Computed values

Q: What does DFT (LDA) give for Bi3SbSeTe5 (Cm)?
A: The cell volume (Z = 2) is 621.3 Å³ and the volume per atom is 31.06 Å³.

Q: What does r2SCAN+rVV10 give for CaCu3O6H6Cl2 (C2, #5)?
A: The volume of the unit cell (36 atoms) is 400.7 Å³ and the volume per atom is 11.13 Å³.

Task: estimate the DFT (r2SCAN) result for In2S3 (R-3m, #166).
Answer: unit cell volume (hexagonal axes, 15 atoms) 351.0 Å³

Task: estimate the DFT-PBE result for PtSeTe (P3m1, #156).
Answer: conventional cell volume (3 atoms) 70.00 Å³

Q: What does r2SCANh give for NdTiSbO6 (P312)?
A: The cell volume V (Z = 1) is 118.4 Å³.

Task: estimate the revPBE result for AgAuNi2 (P2/m, #10).
Answer: unit-cell volume (Z = 1) 60.09 Å³ and volume per atom 15.02 Å³

Task: estimate the DFT (r2SCAN) result for Hf3ZrO8 (P1).
Answer: unit-cell volume 139.2 Å³ and number of formula units Z 1

Q: What does LAK give for Nb3W (P4/mmm, #123)?
A: The cell volume is 73.30 Å³ and the number of atoms in the cell is 4.

Task: estimate the hybrid DFT (HSE06) result for Al2In2Au2AgCuTe8 (C2, #5).
Answer: unit-cell volume 995.6 Å³ and number of formula units Z 2

Task: estimate the DFT (r2SCAN) result for RhSrLiF6 (P312, #149).
Answer: unit cell volume 124.5 Å³ and number of atoms in the cell 9

Task: estimate the hybrid DFT (HSE06) result for FeSr2O2F2 (I4/mmm, #139).
Answer: volume of the conventional unit cell 208.6 Å³, number of atoms in the cell 14 and volume per atom 14.90 Å³

Q: What does r2SCAN+rVV10 give for ScCsGeTe3 (P21/m, #11)?
A: The conventional cell volume is 429.5 Å³ and the number of atoms in the cell is 12.

Q: What does PET-MAD-S 1.6 (machine-learned potential) give for Al2CuZr (P4/mmm, #123)?
A: The volume of the unit cell (4 atoms) is 64.19 Å³ and the volume per atom is 16.05 Å³.

Q: What does DFT-PBEsol give for KIr2P2 (I4/mmm)?
A: The volume of the unit cell is 197.5 Å³, the number of atoms in the cell is 10 and the volume per atom is 19.75 Å³.

Q: What does revTPSS give for VTiGe (I4/mmm, #139)?
A: The unit cell volume is 176.8 Å³, the number of formula units Z is 4 and the volume per atom is 14.73 Å³.

Q: What does DFT (r2SCAN) give for ReMgSc2 (P4/mmm, #123)?
A: The unit-cell volume is 82.60 Å³, the number of formula units Z is 1 and the volume per atom is 20.65 Å³.

Q: What does SG4 give for Pb5Sn3 (P-43m, #215)?
A: The cell volume (8 atoms) is 310.0 Å³.

Q: What does BEEF-vdW give for GaPd2La (P63/mmc, #194)?
A: The conventional cell volume is 170.3 Å³, the number of formula units Z is 2 and the volume per atom is 21.28 Å³.

Q: What does DFT-PBEsol give for Zn2MgO3 (P-3m1, #164)?
A: The volume of the unit cell (6 atoms) is 57.52 Å³.

Q: What does DFT-PBEsol give for In3MgBa (I-4m2, #119)?
A: The volume of the conventional unit cell is 285.4 Å³, the number of formula units Z is 2 and the volume per atom is 28.54 Å³.

Task: estimate the DFT (r2SCAN) result for Pd12NbZrSb2 (I4/mmm, #139).
Answer: unit cell volume 510.6 Å³ and number of formula units Z 2

Task: estimate the DFT (r2SCAN) result for ilmenite-type VMnO3 (P-1, #2).
Answer: conventional cell volume (Z = 2) 104.1 Å³ and volume per atom 10.41 Å³

Q: What does r2SCAN+SOC give for AlW2 (I4/mmm, #139)?
A: The unit cell volume (6 atoms) is 93.14 Å³.

Q: What does r2SCAN+rVV10 give for SnAg6Ba12 (Im-3, #204)?
A: The cell volume V is 1540 Å³ and the number of atoms in the cell is 38.

Task: estimate the r2SCAN+rVV10 result for rhombohedral Bi2Te3 (R-3m, #166).
Answer: unit cell volume (hexagonal axes, 15 atoms) 525.9 Å³

Task: estimate the DFT (r2SCAN) result for Co5Si3 (Pbam).
Answer: unit cell volume 166.1 Å³, number of formula units Z 2 and volume per atom 10.38 Å³

Task: estimate the GFN1-xTB (tight binding) result for SnGe3 (Cmcm).
Answer: unit cell volume 418.7 Å³ and number of formula units Z 4

Task: estimate the DFT (r2SCAN) result for Si (Cmmm, #65).
Answer: cell volume (2 atoms) 29.87 Å³ and volume per atom 14.94 Å³

Task: estimate the HSE06+D3 result for C4H10N4O2 (P21/c).
Answer: unit cell volume (Z = 2) 317.9 Å³ and volume per atom 7.949 Å³

Task: estimate the DFT-PBEsol result for Pt2Ce (Fd-3m, #227).
Answer: unit cell volume 446.9 Å³ and number of atoms in the cell 24

Task: estimate the rVV10 result for HfTi3SSe7 (Cm, #8).
Answer: unit cell volume 551.2 Å³, number of formula units Z 2 and volume per atom 22.97 Å³

Task: estimate the DFT (r2SCAN) result for CaTaNi6 (P4/mmm).
Answer: unit cell volume (Z = 1) 102.6 Å³ and volume per atom 12.83 Å³